Formula  Functional  Hyperbolic bandwidth [eV]  Mean ε2 over 800–2500 nm (interband only, no Drude term)
NiAs-type NiPo  r2SCAN  0.00  32